Computed values

* monoclinic Ba₂TeO₅ in C2/c: r²SCAN+rVV10 unit cell volume 503.4 Å³, number of atoms in the cell 32
* monoclinic In₃GaAlAs₅ in Cm: DFT-PBE unit cell volume 541.5 Å³, number of formula units Z 2
* Nd6Y6B5I49 in C2: DFT (r2SCAN) unit cell volume (Z = 2) 7608 Å³, volume per atom 57.64 Å³
* triclinic BaSrCu₂O₄ in P1̄: MACE-MPA-0 (machine-learned potential) volume of the conventional unit cell 254.9 Å³, number of formula units Z 2